Simulation summary

KCoRhCl6 [C2] by r2SCAN+U+rVV10 → energy separation between the spin-up and spin-down valence band maxima 0.04 eV, conduction band edge splitting ΔE_c between spin channels 0.01 eV
CoO₁₀P₂Ti₂ [P2₁/c, #14] by r2SCAN+U → energy separation between the spin-up and spin-down valence band maxima 0.18 eV, conduction band edge splitting ΔE_c between spin channels 0.02 eV
Li₅O₉P₂V [Ibam, #72] by r2SCAN+U → energy separation between the spin-up and spin-down valence band maxima 1.99 eV, conduction band edge splitting ΔE_c between spin channels 1.21 eV
KTl2PuF6 [P-1] by r2SCAN+U → energy separation between the spin-up and spin-down valence band maxima 3.26 eV, conduction band edge splitting ΔE_c between spin channels 0.07 eV
Ce₂K₃S₆Y [C2/m, #12] by r2SCAN+rVV10 → energy separation between the spin-up and spin-down valence band maxima 2.06 eV, conduction band edge splitting ΔE_c between spin channels 0.12 eV
Li2Cr3WO8 [Cc] by r2SCAN+U → energy separation between the spin-up and spin-down valence band maxima 0.88 eV, conduction band edge splitting ΔE_c between spin channels 0.43 eV
Li₁₁Nb₁₂O₃₆ [P1, #1] by r²SCAN → energy separation between the spin-up and spin-down valence band maxima 0.13 eV, conduction band edge splitting ΔE_c between spin channels 2.51 eV
Cs₂NaCmBr₆ [Fm3̄m, #225] by r2SCAN+rVV10 → energy separation between the spin-up and spin-down valence band maxima 0.18 eV, conduction band edge splitting ΔE_c between spin channels 0.96 eV
Br₆KNiRh [P312, #149] by r2SCAN+U+rVV10 → energy separation between the spin-up and spin-down valence band maxima 0.01 eV, conduction band edge splitting ΔE_c between spin channels 0.03 eV
Cr₃Mn₃O₁₆Te₂ [P1, #1] by r2SCAN+U → energy separation between the spin-up and spin-down valence band maxima 1.75 eV, conduction band edge splitting ΔE_c between spin channels 1.23 eV
Au₂GdO₁₆S₄ [C2/m, #12] by r²SCAN → energy separation between the spin-up and spin-down valence band maxima 1.51 eV, conduction band edge splitting ΔE_c between spin channels 0.01 eV
CuC4N10H10Br2 [P-1] by r2SCAN+rVV10 → energy separation between the spin-up and spin-down valence band maxima 0.11 eV, conduction band edge splitting ΔE_c between spin channels 2.08 eV
F₁₂Na₆Ru [P1̄, #2] by r²SCAN → energy separation between the spin-up and spin-down valence band maxima 0.04 eV, conduction band edge splitting ΔE_c between spin channels 2.31 eV
Ba7Fe7F34 [C2/m] by r2SCAN+U → energy separation between the spin-up and spin-down valence band maxima 1.71 eV, conduction band edge splitting ΔE_c between spin channels 0.10 eV
Co₃O₈Rb₈ [C2/m, #12] by r2SCAN+U → energy separation between the spin-up and spin-down valence band maxima 0.67 eV, conduction band edge splitting ΔE_c between spin channels 0.35 eV
BiCa₂CrO₆ [Cmc2₁, #36] by r2SCAN+U → energy separation between the spin-up and spin-down valence band maxima 1.13 eV, conduction band edge splitting ΔE_c between spin channels 0.90 eV
EuP6N12H4 [Fmm2] by r²SCAN → energy separation between the spin-up and spin-down valence band maxima 4.15 eV, conduction band edge splitting ΔE_c between spin channels 0.04 eV
C₂CuKO₆ [R3̄, #148] by r²SCAN → energy separation between the spin-up and spin-down valence band maxima 0.02 eV, conduction band edge splitting ΔE_c between spin channels 4.56 eV
Cs₄La₃PuTe₈ [R3̄m, #166] by r2SCAN+rVV10 → energy separation between the spin-up and spin-down valence band maxima 0.40 eV, conduction band edge splitting ΔE_c between spin channels 0.68 eV
Ba6Ni7F26 [Immm] by r2SCAN+U → energy separation between the spin-up and spin-down valence band maxima 0.15 eV, conduction band edge splitting ΔE_c between spin channels 0.16 eV
C₂₆H₂₆Cl₄P₂W [P1̄, #2] by r2SCAN+rVV10 → energy separation between the spin-up and spin-down valence band maxima 0.84 eV, conduction band edge splitting ΔE_c between spin channels 0.63 eV
Lu₃O₁₀U₂ [C2/m, #12] by r2SCAN+U → energy separation between the spin-up and spin-down valence band maxima 1.02 eV, conduction band edge splitting ΔE_c between spin channels 0.94 eV
CrMgS₄V [Imma, #74] by r²SCAN → energy separation between the spin-up and spin-down valence band maxima 0.75 eV, conduction band edge splitting ΔE_c between spin channels 0.79 eV
CaCl₆Pa [R3̄, #148] by r2SCAN+rVV10 → energy separation between the spin-up and spin-down valence band maxima 3.03 eV, conduction band edge splitting ΔE_c between spin channels 0.42 eV